Simulation summary

compound; space group; theory; calculated energy band gap [eV]
O2PdRb4; R-3m, No. 166; r2SCAN+rVV10; 1.27